Calculated properties

Co<sub>3</sub>Pt<sub>3</sub>Ni<sub>2</sub> (Immm) by r2SCAN → total magnetic moment per formula unit 8.75 μB
CsAlAs<sub>2</sub>S<sub>5</sub> (P1) by r2SCAN → net magnetic moment 0.00 μB per formula unit
Li<sub>6</sub>Ta<sub>3</sub>Cl<sub>13</sub> (Fm-3m) by r2SCAN → magnetic moment 0.00 μB/formula unit
Li<sub>2</sub>AgTaTe<sub>4</sub> (I222) by r2SCAN+rVV10 → magnetic moment 0.00 μB/formula unit